Simulation summary

AM05 gives Ta₃AlC₂ MAX phase (+1.5% [1-100] uniaxial strain, lateral dimensions fixed) a computed band gap of 0.00 eV.
r2SCAN gives YMg₁₅ [P-6m2] a shear elastic modulus of 19.7 GPa, a Young modulus of 50.7 GPa, a Poisson's ratio of 0.29, a density of 2.01 g/cm³, a bulk modulus B of 39.5 GPa and a universal anisotropic index of 0.74.
r2SCAN gives Y₇MnAl₂₄O₄₈ [P1] (remark: the magnetic order is undecided) a largest atomic magnetic moment of 3.37 μB, a magnetisation μ0M of 0.05 T and an energy of the lowest non-ferromagnetic order relative to the ferromagnetic state of 0.0 meV per magnetic atom.
r2SCAN predicts that Y₄C₅ [Pbam] has a net magnetization of 0.00 μ_B/atom.
r²SCAN+rVV10 predicts that BaCu [R-3m] (remark: metallic, and in good metals electrons carry most of the heat) has an electronic part of the thermal conductivity (WF law, r2SCAN, 300 K) of 23 W m-1 K-1, a ratio of bulk modulus to shear modulus of 2.33, a longitudinal sound velocity of 2.47 km/s, a S-wave velocity VS of 1.29 km/s, a mean acoustic wave velocity of 1.44 km/s, a θD of 132 K and a minimum lattice thermal conductivity κ_min of 0.26 W m-1 K-1.
r2SCAN predicts that ZrCrMn [Imma] has an ε2 at 3 eV excluding the intraband (Drude) term of 16 and an ε2 at 5 eV excluding the intraband (Drude) term of 9.8.
r²SCAN+rVV10 gives Sn₃Se₂S [P-3m1] an occupied S 3p band centre relative to EF of -3.96 eV.
r²SCAN+U gives Cd₂NiF₆ [P4₂/mnm] a Curie–Weiss θ of -1.7 K.
r²SCAN+SOC predicts that negative charge carriers (e⁻) in Sn₄GeTe₄Se [R3m] (remark: The undoped crystal's own electrons and holes change the coefficient by 10 μV/K or more up to 10¹⁸ per cm³ at 300 K, up to 10¹⁹ at 600 K and up to 10²⁰ at 900 K, and the second set's often at heavier doping and lower temperature too. Those values hang on the gap, and on giving electrons and holes the same relaxation time. r2SCAN usually makes a gap too narrow. HSE06 gives these bands a gap of 0.17 eV) has a Seebeck coefficient at 900 K and a carrier concentration of 1e+19 cm⁻³ of -72 μV K⁻¹, a Seebeck coefficient at 900 K and a carrier concentration of 1e+20 cm⁻³ of -214 μV K⁻¹ and a Seebeck coefficient at 900 K and a carrier concentration of 1e+21 cm⁻³ of -120 μV K⁻¹.
r²SCAN+U gives SrMo2O2(P2O7)2 [P21/c] an elastic stiffness C46 of 14.9 GPa.
PET-OMat-S (machine-learned potential) predicts that Zn₃InAlSe₆ [R3] has a formation energy from the elements of -0.70 eV atom⁻¹.
r2SCAN gives SrCuMg₃₀O₃₂ [P4/mmm] a DOS effective mass md* of the conduction band of 13 mₑ, an effective density of states in the conduction band at 300 K of 1.1e+21 per cm³, an E(next same-spin CB) − E(lowest CB) of 2.52 eV, a hole density-of-states effective mass of 13 mₑ, an effective valence band density of states (300 K) of 1.2e+21 per cm³ and a splitting between the top valence band and the next same-spin band of 0.53 eV.
r²SCAN+rVV10 predicts that Pd2S3 [Pmmn] has an electron effective mass of 1.20 mₑ.
r²SCAN+rVV10 predicts that the random-alloy phase of AgIn₀.₈₇₅Ga₀.₁₂₅Se₂ [I-42d] has a mean first-shell distance R for In–Se pairs of 2.60 angstrom and a mean first-shell distance R for Ga–Se pairs of 2.43 angstrom.
r2SCAN gives CoRh₃Al₄ [P4/mmm] a relative change in magnetic moment per unit volumetric strain, (dM/M)/(dV/V) of 2.87 and a bulk modulus B of 206 GPa.
r2SCAN gives an Y₃Mg₃RhCuZn(11-20) slab [P-6] (Y-terminated, with Mg beneath) a work function φ of 3.13 eV.
r2SCAN predicts that LuAlCO [P6₃mc] has an EFG tensor eigenvalue Vzz for Lu of 8.24 ×10²¹ V/m², a Lu-site field-gradient asymmetry parameter of 0.00, a Lu NQCC (absolute value) of 695 MHz, a highest-frequency Lu NQR line of 149 MHz, an EFG tensor eigenvalue Vzz for Al of -0.091 ×10²¹ V/m² and an Al-site field-gradient asymmetry parameter of 0.00.
revPBE gives Ni₂SiO₄ spinel (remark: in its own antiferromagnetic order) a net magnetization of 0.00 μ_B/atom.
r²SCAN+rVV10 gives C₁₃H₂₃N₃O₃ [P1] an elastic stiffness C11 of 21.3 GPa, an elastic stiffness C12 of 10.9 GPa, an elastic stiffness C13 of 8.0 GPa, an elastic stiffness C22 of 17.9 GPa, an elastic stiffness C23 of 10.0 GPa and an elastic stiffness C33 of 19.5 GPa.
PBEsol gives a Ga₂Al₂NP₃(11-20) slab [P3m1] (film thickness 5.5 Å) a conduction band minimum below the vacuum level of 4.33 eV.
r²SCAN+rVV10 and r²SCAN gives tetragonal Rb₂TeBr₆ an electron Fröhlich coupling constant of 2.57, a stabilisation energy of the electron polaron of 43 meV, an electron polaron effective mass of 0.76 mₑ, an αh of 5.01, a hole polaron stabilization energy of 87 meV and an average ħω_LO of 16 meV.
r2SCAN gives Mg8RhPd2 [C2/m] a plasma frequency of 5.44 eV, a root-mean-square Fermi velocity of 7.54 ×10⁵ m/s, a resistivity–mean free path product (ρλ) of 13.4 ×10⁻¹⁶ Ω m², a minimum plasma frequency of 4.77 eV, a largest intraband plasma frequency of 5.88 eV and a resistivity–mean free path product along the best axis of 11.7 ×10⁻¹⁶ Ω m².
r2SCAN gives Hf3Cu [P4/mmm] an atomic volume of 19.4 Å³/atom.
r²SCAN+rVV10 predicts that CsTh₂Sb₃ [P-3m1] has a bulk modulus K of 40 GPa.